When ordered Mg0.75Hg0.25Se (Pmn2_1, #31) is calculated with r2SCAN+rVV10, the energy above hull (E_hull) is 30 meV atom⁻¹, the cohesion energy is 3.26 eV atom⁻¹, the mass density is 4.57 g/cm^3 and the formation energy per atom including spin-orbit coupling is -1.140 eV atom⁻¹.
We ran r2SCAN+rVV10 on AgInSeS (Cc) and found that its energy above hull (E_hull) is 5 meV atom⁻¹, its cohesion energy is 3.42 eV atom⁻¹ and its mass density is 5.38 g/cm^3.